Simulation summary

According to RPBE, SnTiSi2O8 [Pmmm] has a unit cell volume of 122.5 Å³ and a number of atoms in the cell of 12.
At the EAM (force field) level, tetragonal Ti$_{4}$Ag$_{7}$Au [I4mm] shows a unit cell volume (24 atoms) of 417.8 Å³.
According to DFT-r2SCAN, hexagonal Zr$_{5}$NiSn$_{3}$ [P6$_{3}$/mcm] has a cell volume V (Z = 2) of 378.9 Å³ and a volume per atom of 21.05 Å³.
At the DFT-r2SCAN level, Pb2CdSnS4 [Pmm2] shows a volume of the conventional unit cell (8 atoms) of 196.3 Å³.
At the DFT-r2SCAN level, Ga5Al3 [C2/m] shows a unit cell volume (16 atoms) of 269.6 Å³.
At the MACE-MPA-0 (machine-learned potential) level, rhombohedral In$_{3}$Ga$_{2}$Sb$_{4}$As [R3m] shows a unit cell volume (hexagonal axes, 30 atoms) of 971.2 Å³.
At the MACE-MPA-0 (machine-learned potential) level, RuNi2Cu [P-6m2] shows a conventional cell volume of 48.13 Å³ and a number of formula units Z of 1.
According to r2SCAN+rVV10, tetragonal CaTb$_{2}$Zn$_{3}$ [P4/mmm] has a unit cell volume (6 atoms) of 136.7 Å³.
According to HSE03, tetragonal La$_{4}$In$_{2}$O [I4/mmm] has a unit cell volume (14 atoms) of 423.6 Å³.
At the MACE-MPA-0 (machine-learned potential) level, monoclinic magnesium niobate (MgNb$_{2}$O$_{6}$) [C2/m] shows a unit cell volume of 233.9 Å³ and a number of formula units Z of 2.
According to DFT-PBEsol, hexagonal cobalt(II) selenide (CoSe) [P6$_{3}$/mmc] has a unit cell volume (Z = 2) of 56.02 Å³.
According to DFT-PBE, rhombohedral Sr$_{2}$Pd$_{9}$Al$_{8}$ [R-3m] has a unit cell volume (hexagonal axes) of 990.1 Å³ and a number of formula units Z of 3.
At the r2SCAN+U level, triclinic LaTi$_{11}$O$_{20}$ [P-1] shows a conventional cell volume of 712.3 Å³, a number of atoms in the cell of 64 and a volume per atom of 11.13 Å³.
At the DFT-r2SCAN level, cubic LaAg$_{4}$In [F-43m] shows a unit cell volume (Z = 4) of 507.4 Å³.
According to PET-OMat-S (machine-learned potential), monoclinic Nb$_{2}$TaMo$_{5}$W [Cm] has a conventional cell volume (18 atoms) of 298.1 Å³ and a volume per atom of 16.56 Å³.
According to MACE-MPA-0 (machine-learned potential), La2ZnTiO6 [R-3] has a cell volume (hexagonal axes, Z = 3) of 378.1 Å³.
According to DFT-r2SCAN, tetragonal La$_{2}$BiO$_{2}$ [I4/mmm] has a unit-cell volume of 236.0 Å³ and a number of atoms in the cell of 10.
At the DFT (LDA) level, In4Te2SeS [Pm] shows a unit cell volume (8 atoms) of 244.3 Å³.
At the r2SCAN+rVV10 level, orthorhombic Ba$_{2}$CdAs$_{2}$ [Cmc2$_{1}$] shows a unit cell volume (Z = 4) of 645.0 Å³.
According to DFT-HSE06, orthorhombic ZnGeN2 [Pna21] has a volume of the unit cell (16 atoms) of 181.8 Å³.
According to PBE+D3(BJ), orthorhombic BeIBr [Ima2] has a unit cell volume of 364.3 Å³, a number of atoms in the cell of 12 and a volume per atom of 30.36 Å³.
At the DFT-r2SCAN level, monoclinic In$_{2}$NAs [Cm] shows a conventional cell volume of 512.1 Å³ and a number of formula units Z of 6.
According to r2SCAN+rVV10, triclinic C$_{3}$H$_{14}$FGe$_{2}$InN$_{2}$O$_{7}$ [P-1] has a unit cell volume of 551.4 Å³ and a number of atoms in the cell of 60.
At the PET-MAD-S 1.6 (machine-learned potential) level, monoclinic Al$_{5}$InGa$_{2}$Sb$_{2}$As$_{6}$ [Pm] shows a volume of the conventional unit cell of 401.0 Å³ and a number of atoms in the cell of 16.
At the DFT-r2SCAN level, hexagonal YNiIn [P-62m] shows a unit cell volume (9 atoms) of 180.1 Å³ and a volume per atom of 20.01 Å³.
At the PET-OMat-S (machine-learned potential) level, hexagonal Fe$_{3}$PbGe$_{2}$ [P6/mmm] shows a unit cell volume (6 atoms) of 95.13 Å³.
At the DFT-r2SCAN level, hexagonal Mg$_{2}$Hg [P-62m] shows a cell volume V (9 atoms) of 189.5 Å³.
At the DFT-PBE level, hexagonal SnGe [P6$_{3}$mc] shows a cell volume V of 120.6 Å³ and a number of formula units Z of 2.
At the r2SCAN+rVV10 level, orthorhombic LaPTe [Pnma] shows a unit cell volume of 673.0 Å³ and a number of atoms in the cell of 24.
According to MS2, Cs3SF [Pm-3m] has a conventional cell volume of 180.0 Å³ and a number of atoms in the cell of 5.
At the r2SCAN+rVV10 level, TiGeMoS4 [P1] shows a unit cell volume (63 atoms) of 1202 Å³ and a volume per atom of 19.08 Å³.
At the r2SCAN+rVV10 level, hexagonal vanadium ditelluride (VTe$_{2}$) [P6$_{3}$mc] shows a unit-cell volume (Z = 2) of 158.4 Å³.